Simulation summary

PBEsol+D3(BJ) run on AlBP₂ (P6̄m2, no. 187) finished: cell volume (Z = 4) = 226.5 Å³
DFT-PBE run on Ta₅Si₃C (P6₃/mcm, no. 193) finished: cell volume (18 atoms) = 264.2 Å³
DFT-r2SCAN run on Cs₂MgF₄ (I4/mmm, no. 139) finished: cell volume = 257.5 Å³, number of atoms in the cell = 14
DFT-PBEsol run on K₂Mg₂SbBi (P2₁/m, no. 11) finished: cell volume (12 atoms) = 385.6 Å³
DFT-PBEsol run on Sb3Se4Br (C2/m) finished: cell volume = 849.7 Å³, number of formula units Z = 4
DFT-r2SCAN run on Y3Zr3Sb2As4 (P-1) finished: cell volume = 286.0 Å³, number of atoms in the cell = 12
DFT-r2SCAN run on Ca3H5Cl (Cmcm) finished: cell volume = 494.3 Å³, number of formula units Z = 4, volume per atom = 13.73 Å³
DFT-r2SCAN run on Ti₂ZnN (Cmcm, no. 63) finished: cell volume = 201.3 Å³, number of formula units Z = 4
PET-OMat-S (machine-learned potential) run on Pd5AgSe (P4/mmm) finished: cell volume = 116.2 Å³, number of formula units Z = 1, volume per atom = 16.60 Å³
DFT-r2SCAN run on Co₁₀Ge₃Si₇ (Pmc2₁, no. 26) finished: cell volume = 477.6 Å³, number of atoms in the cell = 40
SevenNet-l3i5+D3(BJ) (machine-learned potential) run on Si₂COS (Cc, no. 9) finished: cell volume (Z = 4) = 313.1 Å³
DFT-PBEsol run on MnFePd6 (P4/mmm) finished: cell volume = 112.9 Å³, number of atoms in the cell = 8
DFT-r2SCAN run on Mg5PtAu4 (P4/mmm) finished: cell volume = 170.8 Å³, number of atoms in the cell = 10
SevenNet-0+D3(BJ) (machine-learned potential) run on Li₈PbO₆ (R3̄, no. 148) finished: cell volume (hexagonal axes) = 406.0 Å³, number of atoms in the cell = 45
rev-vdW-DF2 run on Sn2SSeTe2 (P3m1) finished: cell volume (6 atoms) = 167.5 Å³
SevenNet-0 (machine-learned potential) run on Na₅Ga₂ (R3̄m, no. 166) finished: cell volume (hexagonal axes, 21 atoms) = 556.7 Å³
PET-MAD-S 1.6 (machine-learned potential) run on TaNb₂N₃ (R32, no. 155) finished: cell volume (hexagonal axes, 18 atoms) = 195.7 Å³, volume per atom = 10.87 Å³
DFT-PBE run on HfTiO₄ (P4/nbm, no. 125) finished: cell volume = 125.6 Å³, number of atoms in the cell = 12
r2SCAN+rVV10 run on LiThBr4 (P2/m) finished: cell volume (6 atoms) = 179.0 Å³
WC run on FeAg (P4/mmm, no. 123) finished: cell volume = 28.70 Å³, number of atoms in the cell = 2, volume per atom = 14.35 Å³
DFT-PBEsol run on Ba₂BN₂I (R3̄m, no. 166) finished: cell volume (hexagonal axes) = 471.5 Å³, number of formula units Z = 3
SCAN run on GaBi (P4/mmm, no. 123) (remark: doubtful: it relaxed to a cell whose proportions differ from the given one's by over 8%) finished: cell volume (Z = 1) = 50.53 Å³, volume per atom = 25.27 Å³
PET-MAD-S 1.6 (machine-learned potential) run on Hg₄S₃Te (Pmn2₁, no. 31) finished: cell volume = 451.6 Å³, number of formula units Z = 2
DFT-r2SCAN run on KCa2YO4 (Fmm2) finished: cell volume = 471.7 Å³, number of formula units Z = 4